First-principles data

Task: estimate the PET-OMat-S (machine-learned potential) result for Cu3MnSe2S2 (space group Cmm2).
Answer: volume of the unit cell (16 atoms) 339.5 Å³

Q: What does SG4 give for Bi1 Sb1 Sn1 Zn1 (space group Cc)?
A: The volume of the unit cell (Z = 4) is 517.6 Å³.

Q: What does PET-OMat-S+D3(BJ) (machine-learned potential) give for Ba1 Nb2 O11 P2 (space group R-3m)?
A: The volume of the unit cell (hexagonal axes) is 720.5 Å³, the number of atoms in the cell is 48 and the volume per atom is 15.01 Å³.

Task: estimate the PET-OMat-S (machine-learned potential) result for C5 Ge1 Si4 (space group I-4m2).
Answer: volume of the unit cell 216.0 Å³ and number of formula units Z 2

Task: estimate the DFT-r2SCAN result for kesterite Ag2ZnGeS4 (space group I-4).
Answer: volume of the unit cell 343.5 Å³ and number of formula units Z 2

Q: What does DFT-PBE give for F8 Mg3 Zn1 (space group Cmmm)?
A: The volume of the unit cell is 283.2 Å³ and the number of formula units Z is 2.

Q: What does SevenNet-0 (machine-learned potential) give for C2 Er1 Fe1 (space group Amm2)?
A: The volume of the unit cell (Z = 2) is 95.84 Å³ and the volume per atom is 11.98 Å³.

Q: What does DFT-r2SCAN give for Dy2 Fe1 Si2 (space group C2/m)?
A: The volume of the unit cell is 385.2 Å³, the number of atoms in the cell is 20 and the volume per atom is 19.26 Å³.

Q: What does MACE-MPA-0 (machine-learned potential) give for Ga2 Se1 Si1 (space group I-42d)?
A: The volume of the unit cell (16 atoms) is 377.4 Å³ and the volume per atom is 23.59 Å³.

Q: What does DFT-PBEsol give for Tm-123 (Ba2TmCu3O7)?
A: The volume of the unit cell is 166.1 Å³, the number of formula units Z is 1 and the volume per atom is 12.78 Å³.

Task: estimate the r²SCAN+D3(BJ) result for Nb3Ga2C (space group P4132).
Answer: volume of the unit cell (Z = 4) 346.7 Å³ and volume per atom 14.45 Å³

Q: What does MACE-MPA-0 (machine-learned potential) give for Al3 Au1 La1 (space group I4mm)?
A: The volume of the unit cell (Z = 2) is 209.6 Å³.

Task: estimate the MEAM (force field) result for Fe3Co3Ni4 (space group P4mm).
Answer: volume of the unit cell (10 atoms) 113.2 Å³

Q: What does DFT-PBEsol give for B2 Co2 Y1 (space group Fddd)?
A: The volume of the unit cell is 468.0 Å³ and the number of atoms in the cell is 40.

Q: What does MACE-MPA-0 (machine-learned potential) give for Cu1 Ga1 Zr1 (space group Pnma)?
A: The volume of the unit cell (12 atoms) is 200.8 Å³ and the volume per atom is 16.73 Å³.

Task: estimate the DFT-r2SCAN result for Ac3 Ce1 O6 (space group P3m1).
Answer: volume of the unit cell 176.9 Å³, number of atoms in the cell 10 and volume per atom 17.69 Å³